Calculated properties

cubic Fe in Fm-3m, No. 225 | r²SCAN (remark: doubtful) | volume of the conventional unit cell (4 atoms) 39.69 Å³
trigonal HfMo2Si2C5 in P3m1, No. 156 | PBEsol | unit cell volume (Z = 1) 123.0 Å³
trigonal Ge2S3Te in P3m1, No. 156 | LDA | cell volume V 122.1 Å³ | number of atoms in the cell 6
cubic intermetallic IrRu7 in Fm-3m, No. 225 | r²SCAN | unit cell volume 435.9 Å³ | number of atoms in the cell 32
tetragonal intermetallic ThRu2Ga2 in I4/mmm, No. 139 | PBEsol | conventional cell volume 178.2 Å³ | number of atoms in the cell 10
hexagonal LuW2C3 (lutetium tungsten carbide) in P6_3/mmc, No. 194 | r²SCAN | unit cell volume (12 atoms) 135.7 Å³
monoclinic intermetallic Ta4Co7Cu in C2/m, No. 12 | PBEsol | volume of the unit cell 295.4 Å³ | number of formula units Z 2 | volume per atom 12.31 Å³
K2Sr8Te9 in P4/nmm | vdW-DF-cx | cell volume V 1399 Å³ | number of formula units Z 2
rhombohedral Te2Se in R3m, No. 160 | r²SCAN+D3(BJ) | unit cell volume (hexagonal axes) 277.4 Å³ | number of formula units Z 3
Ag3AsS3Te in R3m | PBEsol | unit cell volume (hexagonal axes) 770.1 Å³ | number of atoms in the cell 24 | volume per atom 32.09 Å³
triclinic PbIn2CrF8 (lead indium chromium fluoride) in P-1, No. 2 | r²SCAN+U | conventional cell volume 185.6 Å³ | number of atoms in the cell 12 | volume per atom 15.47 Å³
tetragonal intermetallic SrY2Ag3 in P4/mmm, No. 123 | r²SCAN | cell volume 153.2 Å³ | number of formula units Z 1
rhombohedral intermetallic Zr2Fe2Co15 in R-3m, No. 166 | r²SCAN | unit cell volume (hexagonal axes) 692.6 Å³ | number of atoms in the cell 57
PbSnPCl in R3m | PBEsol | cell volume (hexagonal axes) 312.7 Å³ | number of atoms in the cell 12
AgSn3 in Pmmm | r²SCAN | conventional cell volume 99.28 Å³ | number of formula units Z 1
orthorhombic intermetallic PdCd2Ga in Fmmm, No. 69 | PET-OMat-S (machine-learned potential) | volume of the unit cell 601.5 Å³ | number of formula units Z 8 | volume per atom 18.80 Å³
tetragonal BaTeO3 in P4_1, No. 76 | r²SCAN | cell volume V 780.8 Å³ | number of formula units Z 8
tetragonal intermetallic IrAu2Zn5 in I4/mmm, No. 139 | MACE-MPA-0 (machine-learned potential) | conventional cell volume (16 atoms) 240.4 Å³
monoclinic KNaZn3O4 (potassium sodium zinc oxide) in Cm, No. 8 | PBEsol | unit cell volume 241.6 Å³ | number of formula units Z 2 | volume per atom 13.42 Å³
orthorhombic BaCd3O4 (barium cadmium oxide) in Cmmm, No. 65 | HISS | unit-cell volume 285.5 Å³ | number of formula units Z 2
La2YTl3S3TeSe2 in P1 | HSE06 | cell volume (Z = 1) 371.3 Å³
tetragonal Te in P4_1, No. 76 | LDA | volume of the conventional unit cell 122.3 Å³ | number of atoms in the cell 4
tetragonal intermetallic Ti2NiAu in P4mm, No. 99 | PBEsol | cell volume V (4 atoms) 59.03 Å³ | volume per atom 14.76 Å³
trigonal BaLa2Se3 (barium lanthanum selenide) in P-3m1, No. 164 | PET-OMat-S (machine-learned potential) | volume of the conventional unit cell 185.6 Å³ | number of formula units Z 1